First-principles data

IrRhPt10 (C2/m, No. 12), +1.5% biaxial strain in the (001) plane; DFT-PBEsol; lowest optical phonon at the zone centre (negative if imaginary) 84.77 cm⁻¹
IBrCl2 (P-1, No. 2); DFT (LDA); lowest optical phonon at the zone centre (negative if imaginary) 41.30 cm⁻¹
W3NbSi2C6 (P3m1); DFT-PBEsol; lowest optical phonon at the zone centre (negative if imaginary) 35.66 cm⁻¹
MgZn2S2Te (P3m1, No. 156); DFT-r2SCAN; lowest optical phonon at the zone centre (negative if imaginary) 48.42 cm⁻¹; mean lattice thermal conductivity at 300 K 9.174 W/(m K); lattice thermal conductivity across the c axis at 300 K 10.18 W/(m K); lattice thermal conductivity along the c axis at 300 K 7.162 W/(m K); mean lattice thermal conductivity at 300 K with a single isotope of each element 9.499 W/(m K)
TiMo4 (R-3m, No. 166), on the lattice of CrMo4; DFT-r2SCAN; lowest optical phonon at the zone centre (negative if imaginary) 219.6 cm⁻¹
HgSe (mercury selenide) (P3_221, No. 154), -0.75% uniaxial strain along [1-100]; SevenNet-l3i5 (machine-learned potential); lowest optical phonon at the zone centre (negative if imaginary) 18.67 cm⁻¹
La2GaAl2Ge (P-6m2, No. 187), +0.5% biaxial strain in the (0001) plane; DFT-r2SCAN; lowest optical phonon at the zone centre (negative if imaginary) 44.22 cm⁻¹
Sr4N2HI (R-3m, No. 166), on the lattice of Ba4N2HI; optB88-vdW; lowest optical phonon at the zone centre (negative if imaginary) 27.45 cm⁻¹
AcCuOTe (P4/nmm, No. 129); DFT-HSE06; lowest optical phonon at the zone centre (negative if imaginary) 36.35 cm⁻¹
CdPdAu6 (I4/mmm, No. 139); DFT-HSE06; lowest optical phonon at the zone centre (negative if imaginary) 56.17 cm⁻¹
Al2TeS4 (C2/m, No. 12), on the lattice of Ga2TeS4; HSE06+D3; lowest optical phonon at the zone centre (negative if imaginary) -37.00 cm⁻¹
MgY2ScN (P4/mmm, No. 123); DFT-r2SCAN; lowest optical phonon at the zone centre (negative if imaginary) 116.2 cm⁻¹
BeHg2Zn2Se5 (I-4m2), +2.4% uniaxial strain along [100], other dimensions held; DFT-r2SCAN; lowest optical phonon at the zone centre (negative if imaginary) 22.78 cm⁻¹
CdZn3S3Se (R3m); Stillinger-Weber (force field); lowest optical phonon at the zone centre (negative if imaginary) 124.8 cm⁻¹
Li3LaAs2 (P-3m1, No. 164); optB88-vdW; lowest optical phonon at the zone centre (negative if imaginary) 109.0 cm⁻¹
AsH (Ama2, No. 40); r2SCAN+D3(BJ); lowest optical phonon at the zone centre (negative if imaginary) 50.55 cm⁻¹
stannite-type Cu2HgSiTe4, +0.8% uniaxial strain along [100]; DFT-PBEsol; lowest optical phonon at the zone centre (negative if imaginary) 35.69 cm⁻¹
CsRbGeBr4 (I4mm, No. 107), +2% biaxial strain in the (110) plane, other dimensions held; DFT-r2SCAN; lowest optical phonon at the zone centre (negative if imaginary) -84.23 cm⁻¹; mean electronic relative permittivity 4.350; long-wavelength refractive index (mean over directions) 2.086
CoNiP (P4/nmm, No. 129); SevenNet-0 (machine-learned potential); lowest optical phonon at the zone centre (negative if imaginary) 60.97 cm⁻¹
Pb2BiNbO6 (R3); rVV10; lowest optical phonon at the zone centre (negative if imaginary) 71.04 cm⁻¹
AuCuIn2Te4 (I-4, No. 82); BEEF-vdW; lowest optical phonon at the zone centre (negative if imaginary) 23.55 cm⁻¹
In2Ga2S3Se (Cm, No. 8), +3% biaxial strain in the (100) plane; SevenNet-0+D3(BJ) (machine-learned potential); lowest optical phonon at the zone centre (negative if imaginary) 30.68 cm⁻¹
MgLaPt2P2 (P-3m1, No. 164); DFT-r2SCAN; lowest optical phonon at the zone centre (negative if imaginary) 56.99 cm⁻¹
Ru2Al3 (I4/mmm, No. 139), +2% uniaxial strain along [100]; DFT-PBEsol; lowest optical phonon at the zone centre (negative if imaginary) 141.3 cm⁻¹
Pb2SnSTe2 (P3m1), +1.6% biaxial strain in the (0001) plane; DFT (LDA); lowest optical phonon at the zone centre (negative if imaginary) -47.85 cm⁻¹
GaBr2I (C2/m), at 2 GPa; HSE06+D3; lowest optical phonon at the zone centre (negative if imaginary) 17.03 cm⁻¹
Ag8Sn (I4/mmm, No. 139); PET-OMat-S (machine-learned potential); lowest optical phonon at the zone centre (negative if imaginary) 71.23 cm⁻¹
SrZnO2 (strontium zinc oxide) (R-3m, No. 166); PBEsol+D3(BJ)+U; lowest optical phonon at the zone centre (negative if imaginary) 115.6 cm⁻¹
CdZn3SeTe3 (Amm2, No. 38); DFT-r2SCAN; lowest optical phonon at the zone centre (negative if imaginary) 39.55 cm⁻¹; mean electronic relative permittivity 7.502; long-wavelength refractive index (mean over directions) 2.739
HgZn3S2Se2 (Pm, No. 6); DFT-PBEsol; lowest optical phonon at the zone centre (negative if imaginary) 31.28 cm⁻¹
KBiNb2O6 (P4mm, No. 99); DFT-PBEsol; lowest optical phonon at the zone centre (negative if imaginary) 39.27 cm⁻¹
CuSnBi (F-43m, No. 216), at 3 GPa; PET-OMAD-S (machine-learned potential); lowest optical phonon at the zone centre (negative if imaginary) 98.51 cm⁻¹